Computed values

Task: estimate the DFT-r2SCAN result for BiPbRh2Zr2 in P-4m2, no. 115.
Answer: unit-cell volume (Z = 1) 131.8 Å³

Q: What does DFT-PBEsol give for Al4N2AsSb in Pmm2?
A: The conventional cell volume (Z = 1) is 131.5 Å³.